ZrTi4N6 (space group Cmcm); DFT (r2SCAN); average Bader volume of Zr 10.4 Å³; average Bader volume of Ti 7.5 Å³; average Bader volume of N 11.8 Å³
intermetallic V2Ni4Al3Ga3 (space group I4/mmm, no. 139); BEEF-vdW; atomic volume 13.0 Å³ per atom
intermetallic Mg2AuZn (space group Cmcm, no. 63); DFT (r2SCAN); elastic constant C11 133 GPa; elastic constant C12 49.0 GPa; elastic constant C13 33.8 GPa; elastic constant C22 136 GPa; elastic constant C23 38.6 GPa; elastic constant C33 151 GPa
scandium tin nitride (Sc2SnN3) (space group Immm, no. 71); DFT (r2SCAN); enthalpy of formation -1.17 eV atom⁻¹
YInF6 (space group Fm-3m), Mg on Y's site; r2SCAN with HSE06 band edges (remark: further charges may be stable); unpaired electron count at charge 0 1; unpaired electron count at charge -1 0.00
tetragonal ZrO2, under 20 GPa; SCAN+rVV10; calculated lowest direct band-gap energy E_dir 4.673 eV; vs expt.: ZrO2 (tetragonal, P42/nmc): smallest direct gap 5.87 eV (film, nanostructure, 5 nm layers in Al2O3 nanolaminate, Al2O3 absorption subtracted, optical transmission and reflection)
InAlP (In content 50%)/InAlAs (In content 31.25%), pseudomorphic on In0.5Al0.5P(001); HSE06 with spin–orbit coupling; valence band offset Ev(In0.5Al0.5P) − Ev(In0.3125Al0.6875As) -0.512 eV; calculated band gap of In0.5Al0.5P 2.191 eV; calculated band gap of In0.3125Al0.6875As 1.789 eV
silver nickel palladium fluoride (Ag2NiPdF6) (space group P-1, no. 2); r2SCAN+U; Ag 4d orbital occupancy per atom 9.9; Ag 4d-band center vs. VBM (occupied states) -1.20 eV; Ni 3d orbital occupancy per atom 8.1; Ni 3d-band center vs. VBM (occupied states) -3.02 eV; Pd 4d orbital occupancy per atom 8.4; Pd 4d-band center vs. VBM (occupied states) -1.93 eV
rhombohedral BaTiO3 (space group R3m), interstitial Cu; hybrid DFT (HSE06) (remark: further charges may be stable); zero-phonon line for hole capture in charge state +1 2.67 eV; lattice reorganization energy λ (h⁺ capture, initial q = +1) 1.41 eV; emission maximum assuming radiative hole capture by a center of charge +1 1.26 eV; emission FWHM at 300 K for hole capture in charge state +1 0.75 eV
Cu2CdGeSe2S2 (space group Fmm2, no. 42), Sb_Ge; r2SCAN with HSE06 band edges; emission FWHM at 300 K for hole capture in charge state 0 0.27 eV
K6(SeO5)(SeO4) (space group P41212, no. 92); r2SCAN with spin–orbit coupling; bandgap (r2SCAN, SOC included) 2.53 eV
PbGe7 (space group P-43m); r2SCAN+rVV10; ρ_calc 6.03 g/cm3; ΔE vs. competing phases 115 meV atom⁻¹; atomisation energy per atom 3.83 eV atom⁻¹; N(EF) 0.02 per eV per atom
Ga2AsP(001) covered by TaNi3; DFT (r2SCAN); interfacial energy 0.92 J/m^2
iron silicide (Fe5Si) (space group P-3m1, no. 164); DFT (r2SCAN); dν/dP of the highest-wavenumber mode 3.1 cm-1/GPa; Grüneisen constant of the highest-frequency vibration 1.51; lowest Grüneisen parameter among modes from 50 cm-1 upward 1.0; B0 174 GPa
BaPtBi2 (space group Cmmm); r2SCAN+rVV10; Ba 5p orbital occupancy per atom 6.0; occupied Ba 5p band center relative to the Fermi level -14.18 eV; Pt 5d orbital occupancy per atom 9.2; occupied Pt 5d band center relative to the Fermi level -3.42 eV; Bi 6s orbital occupancy per atom 1.8; occupied Bi 6s band center relative to the Fermi level -11.28 eV
Pt2CdZn (space group P4/mmm); r2SCAN with spin–orbit coupling (remark: The undoped crystal's own electrons and holes change the coefficient by 10 μV/K or more up to 10²¹ per cm³ at 300 K, up to 10²¹ at 600 K and up to 10²¹ at 900 K, and the second set's often at heavier doping and lower temperature too. Those values hang on the overlap, and on giving electrons and holes the same relaxation time); intrinsic Seebeck coefficient at 300 K 0 uV/K; intrinsic Seebeck coefficient at 600 K 0 uV/K; intrinsic Seebeck coefficient at 900 K 0 uV/K